First-principles data

Dy2Rh3Si5 [No. 72] was studied in r²SCAN, where its E_above_hull equals 0.0 meV atom⁻¹, its density of states at the Fermi level equals 0.38 per eV per atom, its unrenormalised electronic heat capacity coefficient equals 8.9 mJ/(mol K²) and its D_calc equals 7.92 g/cc.
Within r²SCAN, UPdGe [No. 62] is found to have an E_above_hull of 0.0 meV atom⁻¹, a cohesive energy of the solid of 5.14 eV per atom, a density of states at the Fermi level of 0.63 per eV per atom, an unrenormalised electronic heat capacity coefficient of 4.44 mJ/(mol K²), a D_calc of 11.46 g/cc and a ΔH_f (incl. SOC) of -0.655 eV per atom.
CrPd6Sn [No. 123] was studied in r²SCAN, where its E_above_hull equals 21 meV atom⁻¹, its cohesive energy of the solid equals 4.23 eV per atom, its density of states at the Fermi level equals 0.89 per eV per atom, its unrenormalised electronic heat capacity coefficient equals 16.72 mJ/(mol K²), its D_calc equals 10.91 g/cc and its ΔH_f (incl. SOC) equals -0.306 eV per atom.
V2Co3B2 [No. 65] was studied in r²SCAN, where its E_above_hull equals 86 meV atom⁻¹, its cohesive energy of the solid equals 5.57 eV per atom, its density of states at the Fermi level equals 0.55 per eV per atom, its unrenormalised electronic heat capacity coefficient equals 9.10 mJ/(mol K²) and its D_calc equals 7.28 g/cc.
Within r²SCAN, TiVZn6 [No. 123] is found to have an E_above_hull of 0.0 meV atom⁻¹, a cohesive energy of the solid of 2.44 eV per atom, a density of states at the Fermi level of 0.44 per eV per atom, an unrenormalised electronic heat capacity coefficient of 8.24 mJ/(mol K²) and a D_calc of 7.15 g/cc.
Within r²SCAN, Sr6Ge5N2 [Pmmn] is found to have an E_above_hull of 0.0 meV atom⁻¹, a cohesive energy of the solid of 3.83 eV per atom, a density of states at the Fermi level of 0.11 per eV per atom, an unrenormalised electronic heat capacity coefficient of 3.5 mJ/(mol K²) and a D_calc of 4.62 g/cc.
Ba2CuAu3 [No. 69] was studied in r²SCAN, where its E_above_hull equals 16 meV atom⁻¹, its cohesive energy of the solid equals 3.69 eV per atom, its density of states at the Fermi level equals 0.32 per eV per atom, its unrenormalised electronic heat capacity coefficient equals 4.56 mJ/(mol K²), its D_calc equals 9.35 g/cc and its ΔH_f (incl. SOC) equals -0.644 eV per atom.
Mg5Pd6P [No. 65] was studied in r²SCAN, where its E_above_hull equals 64 meV atom⁻¹, its cohesive energy of the solid equals 3.69 eV per atom, its density of states at the Fermi level equals 0.37 per eV per atom, its unrenormalised electronic heat capacity coefficient equals 10.4 mJ/(mol K²) and its D_calc equals 7.13 g/cc.